crystal & symmetry & theory & remark & lattice thermal conductivity anisotropy κ$_{max}$/κ$_{min}$ at room temperature (r2SCAN+U, BTE) & lowest directional κ$_L$ at room temperature (r2SCAN+U, phonon BTE) [W m-1 K-1] & κ$_l$,avg (300 K, phonon BTE, r2SCAN+U) [W m-1 K-1] \\
\hline
MgV2O5 & Cmcm & Boltzmann equation in r²SCAN+U & without scattering by spins & 1.50 & 4.82 & 6.32 \\